DFT results

Calculations on InSe (C2/m) with rVV10 yield a unit cell volume of 247.3 Å³ and a number of formula units Z of 4.

Calculations on N4Ti7Zr (Cm) with GFN1-xTB (tight binding) (remark: doubtful: it relaxed to a cell whose proportions differ from the given one's by over 8%) yield a unit-cell volume of 294.7 Å³ and a number of formula units Z of 2.

With PBEsol, we obtain for Cu6Ga (R-3m) a unit-cell volume (hexagonal axes, 21 atoms) of 247.5 Å³ and a volume per atom of 11.79 Å³.

With PBE+rVV10L, we obtain for D022 NbPd3 (I4/mmm) a unit-cell volume of 123.1 Å³, a number of formula units Z of 2 and a volume per atom of 15.39 Å³.

Calculations on MgAlGaSe2Te2 (C2) with r2SCAN yield a unit cell volume of 408.1 Å³ and a number of atoms in the cell of 14.

Calculations on CuGaMg2Se4 (I-42m) with r2SCAN yield a unit cell volume (Z = 2) of 384.2 Å³.

Calculations on BaGa2LaO6 (Fm-3m) with LDA yield a volume of the conventional unit cell of 480.0 Å³ and a number of formula units Z of 4.

With r2SCAN, we obtain for BaMgO6SrTe (Cm) (remark: doubtful) a cell volume (20 atoms) of 259.4 Å³ and a volume per atom of 12.97 Å³.

With r2SCAN, we obtain for InI3 (P21/c) a cell volume (16 atoms) of 758.4 Å³.

With PBEsol, we obtain for CSi9 (I-4) a unit cell volume (Z = 2) of 351.5 Å³ and a volume per atom of 17.58 Å³.

Calculations on Ca2O8P2Sr (R-3m) with PBEsol yield a cell volume (hexagonal axes) of 455.5 Å³ and a number of formula units Z of 3.

Calculations on CuGaAsBr (I212121) with PET-OMAD-S+D3(BJ) (machine-learned potential) yield a cell volume V (16 atoms) of 355.1 Å³.

With r2SCAN+rVV10, we obtain for FeIMnSe2 (P21/m) a cell volume V of 256.3 Å³ and a number of formula units Z of 2.

Calculations on Fe4Mn5Sb2Se5 (I4/mmm) with r2SCAN yield a cell volume of 609.0 Å³ and a number of formula units Z of 2.

Calculations on K2CuGa3Se6 (C2/c) with BEEF-vdW yield a unit cell volume of 2684 Å³ and a number of formula units Z of 8.

Calculations on Ni3Sr2Zn2 (C2/m) with r2SCAN yield a conventional cell volume of 290.6 Å³ and a number of formula units Z of 2.

With PBEsol, we obtain for ScSn3 (Cmcm) a unit cell volume (16 atoms) of 383.4 Å³.

With r2SCAN, we obtain for N4YZr3 (Pm-3m) a unit cell volume (8 atoms) of 100.7 Å³ and a volume per atom of 12.59 Å³.

Calculations on CuInO (Cmme) with r2SCAN (remark: doubtful: it relaxed to a cell whose proportions differ from the given one's by over 8%) yield a unit cell volume of 213.5 Å³ and a number of atoms in the cell of 12.

With PBEsol, we obtain for W7Re (P-4m2) a unit-cell volume (8 atoms) of 126.2 Å³.

With Stillinger-Weber (force field), we obtain for CdHg2Se5Zn2 (R3m) a unit cell volume (hexagonal axes) of 771.8 Å³ and a number of formula units Z of 3.

With PBEsol, we obtain for AlTiZr (P63/mmc) a volume of the unit cell (6 atoms) of 108.3 Å³.

Calculations on MnSe (P63/mmc) with PBEsol (remark: not the ground state; doubtful) yield a cell volume (4 atoms) of 68.71 Å³ and a volume per atom of 17.18 Å³.

Calculations on GeMgSb2Zn (P-6m2) with PBEsol yield a conventional cell volume of 257.8 Å³, a number of formula units Z of 2 and a volume per atom of 25.78 Å³.